According to r2SCAN+rVV10, Tl2BaCeCl8 [Pmmm, No. 47] has a hull distance of 62 meV per atom, a cohesive energy of the solid of 3.91 eV per atom, a volumetric mass density of 4.48 g cm⁻³ and a ΔHf (incl. SOC) of -2.063 eV per atom.
According to DFT-HSE06, GaBNP [P3m1] (-4.5% biaxial strain in the (10-10) plane) has a theoretical smallest direct gap of 1.357 eV.
At the r2SCAN+rVV10 level, HgSb2I6 [P-31m, No. 162] shows an average partial charge on mercury by Bader partitioning of 0.01 e, an average partial charge on antimony by Bader partitioning of 1.03 e and an average partial charge on iodine by Bader partitioning of -0.34 e.
According to HSE06 + SOC, In0.1875Al0.8125N/Al0.375Ga0.625N on In0.1875Al0.8125N(0001) has a theoretical energy gap of Al0.375Ga0.625N of 3.87 eV.
According to DFT-r2SCAN, MgNi4Zn8 [I4/mmm, No. 139] has a nickel 3d occupation number per atom of 9.1, a DOS-weighted average of E − EF over occupied Ni 3d states of -1.88 eV, a zinc 3d occupation number per atom of 10 and a DOS-weighted average of E − EF over occupied Zn 3d states of -7.55 eV.
According to DFT-r2SCAN, Sc4Ti3O12 [P-1, No. 2] has an effective electron mass at 5° to the [1−10] direction of 5.1 m_e, an effective electron mass at 7° to the [110] direction of 8.1 m_e and an electron mass 3° off the ab-plane normal of 27 m_e.
According to DFT-r2SCAN, a neutral Nb-site vacancy in Ba3MnNb2O9 [P-3m1, No. 164] (supercell of 30 atoms) has an average nearest-neighbor outward relaxation at the defect site of 0.340 Å and a largest displacement of a host atom of 0.483 Å.
According to DFT-r2SCAN, Mn4AuS8 [F-43m, No. 216] has a Js of 0.62 T and a spin polarisation at the Fermi level of 99 %.